Computed values

Q: What does DFT (r2SCAN) give for Ca2NiCu2 (Immm)?
A: The surface energy of the most stable facet and termination is 0.55 J/m^2 and the WF of the most easily formed facet in its most stable termination is 2.76 eV.

Task: estimate the DFT (r2SCAN) result for TaScGe (P4/nmm, #129).
Answer: surface energy of the most stable facet and termination 1.12 J/m^2 and WF of the most easily formed facet in its most stable termination 2.60 eV

Q: What does DFT (r2SCAN) give for Nb4AcC4 (I4/m, #87)?
A: The surface energy of the most stable facet and termination is 1.53 J/m^2 and the WF of the most easily formed facet in its most stable termination is 2.37 eV.